Pd9Cu2Zn in P4/mmm, No. 123, neutral vacancy on the Pd sublattice (site 1 of 4), 48-atom cell, from the pure elements
functional: SOGGA
remark: doubtful: it includes the strain energy of another functional's geometry
defect formation enthalpy ΔHf: 1.61 eV

CuP2O6 in C2/c, No. 15, neutral vacancy on the P sublattice, site 8f at 0.19 0.01 0.2, P-rich
functional: r2SCAN
defect formation enthalpy ΔHf: 10.64 eV

Sr2Zn3Al4Si in P-4m2, No. 115, neutral Zn interstitial, 30-atom cell, from the pure elements
functional: r2SCAN
defect formation enthalpy ΔHf: 2.26 eV

ordered RuGe0.5Sn0.5 in P4/mmm, No. 123, neutral Ru on the Sn site, 32-atom cell, from the pure elements
functional: r2SCAN
defect formation enthalpy ΔHf: 1.22 eV

MnCo2Sn in P4/mmm, No. 123, neutral Co on the Mn site, 32-atom cell, from the pure elements
functional: PBEsol
defect formation enthalpy ΔHf: 0.78 eV

Cd3InAlO6 in R3m, neutral O vacancy (site 3 of 6), 33-atom cell, from the pure elements
functional: PBEsol
defect formation enthalpy ΔHf: 2.39 eV

Sc3Al3WO12 in R3, No. 146, neutral O interstitial, 38-atom cell, from the pure elements
functional: r2SCAN
defect formation enthalpy ΔHf: 2.51 eV

MgInAsTe in Pmn21, No. 31, neutral vacancy on the Te sublattice, Te-rich
functional: r2SCAN+rVV10
defect formation enthalpy ΔHf: 3.22 eV

AgInW2O8 in P2/c, neutral Ag vacancy, Ag-rich
functional: r2SCAN
defect formation enthalpy ΔHf: 1.33 eV

Sr2CdZnO2Se2 in P3m1, No. 156, neutral vacancy on the Cd sublattice, Cd-rich
functional: r2SCAN
defect formation enthalpy ΔHf: 3.36 eV

Ba3Au3Zn in C2/m, neutral Zn vacancy, Zn-rich
functional: r2SCAN
defect formation enthalpy ΔHf: 0.34 eV

LiScHfZrS6 in C2, No. 5, neutral vacancy on the S sublattice, S-rich
functional: r2SCAN+rVV10
defect formation enthalpy ΔHf: 3.85 eV

AgGa6 in P4/mmm, No. 123, neutral vacancy on the Ga sublattice (8-fold site), 28-atom cell, Ga-rich
functional: r2SCAN
remark: doubtful
defect formation enthalpy ΔHf: 0.33 eV

TbHg in Pm-3m, No. 221, neutral vacancy on the Hg sublattice, Hg-rich
functional: r2SCAN
defect formation enthalpy ΔHf: 1.78 eV

Ga2AlN3 in Pm, No. 6, neutral vacancy on the Ga sublattice (site 4 of 4), 48-atom cell, from the pure elements
functional: HSE06
defect formation enthalpy ΔHf: 7.82 eV

KICl2 in C2/c, neutral I vacancy, 32-atom cell, from the pure elements
functional: PBEsol
defect formation enthalpy ΔHf: 1.64 eV

epsilon-Fe2N-type W2C, neutral vacancy on the C sublattice, site 2d at 1/3 2/3 0.5, C-rich
functional: r2SCAN
defect formation enthalpy ΔHf: 0.05 eV

CaRhGe2 in C2/m, No. 12, neutral vacancy on the Ge sublattice (site 3 of 3), 32-atom cell, from the pure elements
functional: HSE06
remark: doubtful: it includes the strain energy of another functional's geometry
defect formation enthalpy ΔHf: 1.70 eV

Ba2Pt5Ga4 in Fmmm, No. 69, neutral vacancy on the Pt sublattice (site 1 of 3), 33-atom cell, from the pure elements
functional: r2SCAN+SOC
remark: doubtful: it includes the strain energy of another functional's geometry
defect formation enthalpy ΔHf: 1.96 eV

Sr2YAgSe4 in P2/m, No. 10, neutral Se interstitial, 32-atom cell, from the pure elements
functional: PBEsol
defect formation enthalpy ΔHf: 0.78 eV

CaFe2SiP in I4mm, No. 107, neutral vacancy on the Si sublattice, 25-atom cell, from the pure elements
functional: HSE06
remark: doubtful: it includes the strain energy of another functional's geometry
defect formation enthalpy ΔHf: -5.27 eV

Sc2InN in Cmcm, neutral N vacancy, 32-atom cell, from the pure elements
functional: MS-PBEl
remark: doubtful: it includes the strain energy of another functional's geometry
defect formation enthalpy ΔHf: 4.02 eV

Ir7Zn in Fm-3m, No. 225, neutral vacancy on the Ir sublattice (next to 12 Ir), 32-atom cell, Zn-rich
functional: r2SCAN
remark: doubtful
defect formation enthalpy ΔHf: 2.85 eV

Zn8SSeTe6 in Pmm2, No. 25, neutral vacancy on the Te sublattice (site 1 of 3), 32-atom cell, from the pure elements
functional: vdW-DF3-opt1
remark: doubtful: it includes the strain energy of another functional's geometry
defect formation enthalpy ΔHf: 2.97 eV